Computed values

Q: What does r2SCAN+rVV10 give for electron self-trapping in tetragonal Be1 H4 O4 P2 (#92)?
A: The hopping barrier is 0.53 eV.